First-principles data

Compound & Space group & Method & Result \\
\hline
trigonal CdGeO6Te & P312, No. 149 & r2SCAN+rVV10 & unit cell volume (9 atoms) 106.4 Å³; volume per atom 11.82 Å³ \\
orthorhombic AsCl13PSb & Cmc21, No. 36 & r2SCAN+rVV10 & unit-cell volume 1796 Å³; number of atoms in the cell 64; volume per atom 28.06 Å³ \\
monoclinic CoIrPt6Si8 & Cm, No. 8 & r²SCAN & volume of the conventional unit cell 464.2 Å³; number of atoms in the cell 32 \\
tetragonal GaIn2SeTe2 & I4mm, No. 107 & r2SCAN+D4 & unit cell volume 320.1 Å³; number of formula units Z 2 \\